| compound | space group | functional | minimum silicon–tellurium bond distance d_min [Å] | minimum germanium–tellurium bond distance d_min [Å] | minimum rubidium–tellurium bond distance d_min [Å] |
|---|---|---|---|---|---|
| Rb₄GeSiTe₆ | P1 | r²SCAN+rVV10 | 2.46 | 2.53 | 3.61 |